Crystal	Symmetry	Case	Theory	Result	experimental value
In7Sn2 intermetallic	P-31m	(11-20) in-plane biaxial strain of +0.8%	PET-OMat-S (machine-learned potential)	softest optical mode frequency at q = 0 (negative if unstable) 11.91 cm-1	-
magnesium aluminum oxide MgAl2O4	Cmcm	-	r2SCAN meta-GGA	softest optical mode frequency at q = 0 (negative if unstable) 117.7 cm-1; direction-averaged lattice contribution to the thermal conductivity at room temperature 15.39 W m⁻¹ K⁻¹; average lattice thermal conductivity of the isotopically pure crystal at room temperature 15.57 W m⁻¹ K⁻¹	MgAl2O4 (spinel, Fd-3m): thermal conductivity = 0.15 W/(cm K), or 15 W/(m K) (single crystal, 298 K)
Pb2Mg2SSe3	P3m1	same cell size and shape as Mg2Hg2SSe3	PET-OMAD-S (machine-learned potential)	softest optical mode frequency at q = 0 (negative if unstable) -39.84 cm-1	-
Ga3In3NAs5	Pmm2	-	r2SCAN meta-GGA	softest optical mode frequency at q = 0 (negative if unstable) -115.6 cm-1	-